{"compound": "ordered Sn0.125Si0.375Ge0.5", "space_group": "P3m1", "system": "at 0.5 GPa", "method": "CHGNet 0.3.0 (machine-learned potential)", "lowest Γ-point phonon frequency excluding acoustic modes (imaginary reported as negative) [cm⁻¹]": 32.71}